First-principles data

PBEsol run on (100)-oriented V5TaC4 surface in C2/m, thickness t = 18.4 Å finished: density of states within about 0.2 eV of the Fermi level = 0.746 states/eV per atom
r2SCAN run on Al3NbSc6 in P2_1/m finished: mean Bader basin volume (Sc) = 13.9 Å³, mean Bader basin volume (Nb) = 33.0 Å³, mean Bader basin volume (Al) = 30.2 Å³
r2SCAN run on SnZnAsP in I2_12_12_1 finished: largest shear thickness coupling k2 = 0.1 %, largest clamped film e31f = 0.07 C/m², largest harvesting figure = 0 GPa
r2SCAN+rVV10 run on NaAsSe3 in P21 finished: hole mass (at 16° from the normal to the bc plane) = 0.76 m_e, hole mass (at 16° from c) = 3.0 m_e, hole mass (along b) = 5.3 m_e